DFT results

crystal, space group, case, method, remark, result
hexagonal Mo3Zr3Ge2Si, P-62m, keeping the Zr3Ru3Ge2Si lattice, DFT (r2SCAN), -, ⟨d_NN⟩ 2.597 Å; mean Mo-site bond distance (CN = 12) 2.837 Å
CsP7, Pbcm, "(100) surface, ending in P over 2 P", r2SCAN+rVV10, -, Δz of surface P (positive away from the slab center) 0.02 Å
tetragonal Co4Cu3Si, I4/mmm, -, optPBE-vdW, -, magnetic moment per atom 0.42 μB per atom
trigonal InGeS3, P-31m, T/K = 600, r2SCAN+rVV10, -, median group velocity of heat-carrying phonons along the direction of lowest thermal conductivity 1.7 km s⁻¹; median lifetime of heat-carrying phonons along the direction of lowest thermal conductivity 21 ps
GaV2O6, P42nm, -, r2SCAN+U, -, pressure derivative of the band gap -7.2 meV/GPa; calculated V(dE_g/dV) 1.63 eV; calculated rate of change of the minimum vertical gap with the natural logarithm of volume 2.12 eV; d ln μ/d ln V of the magnetic moment μ 0.73; B 228 GPa
RuOCl2, Immm, at 600 K, r2SCAN+rVV10, "These force constants put the top of the spectrum at 860 cm⁻¹, where frozen waves give 912, so the fit is doubtful", a-axis phonon thermal conductivity κ_ph 25 W/mK; phonon thermal conductivity along b 36 W/mK; κ_L along c 1.2 W/mK
monoclinic CoZr2Ge, P21/m, -, AM05, doubtful: it includes the strain energy of another functional's geometry, formation energy from the elements -0.65 eV/atom
tetragonal Pt7MgGe2, I4/mmm, -, DFT (r2SCAN), -, unscreened Drude plasma frequency ħω_p 3.91 eV; lowest unscreened intraband plasma energy over electric-field directions 3.72 eV; lowest plasmon excitation energy 17.86 eV; plasmonic FOM (−Re ε/Im ε) at 633 nm 0.20; fraction of incident sunlight absorbed by an opaque specimen 36 %; visible light transmittance of a 10 nm film 18 %
AgVBr6, R-3, -, r2SCAN+rVV10, -, m_e* 1.00 m₀
orthorhombic IrRh2Mg, Imm2, -, DFT (r2SCAN), -, B_0 224 GPa
hexagonal Zr3Li2N4, P63/mmc, -, DFT (r2SCAN), -, B_0 184 GPa
monoclinic TiLuO3Br, C2/m, -, DFT (r2SCAN), -, VB1–VB2 splitting 0.00 eV
monoclinic C13H12ClN3O3, Cc, -, r2SCAN+rVV10, -, hole eff. mass (b direction) 1.3 m₀
SrNi4Au8, I4/mmm, -, DFT (r2SCAN), -, Ni spin moment magnitude (with SOC) 0.69 μ_B
InGaSb2, I-42d, -, HSE06 + SOC, -, undoped Seebeck coefficient at 300 K in the density-of-states scattering model -628 uV/K; undoped Seebeck coefficient at 600 K in the density-of-states scattering model -297 uV/K; undoped Seebeck coefficient at 900 K in the density-of-states scattering model -198 uV/K
tetragonal Pd6TiSb, P4/mmm, -, DFT (r2SCAN), "metallic, and in good metals electrons carry most of the heat", Pugh's ductility index (B/G) 2.72; longitudinal sound velocity 4.94 km s⁻¹; transverse elastic wave velocity v_t 2.45 km s⁻¹; average speed of sound 2.75 km s⁻¹; θ_D 329 K; minimum lattice thermal conductivity 0.88 W/mK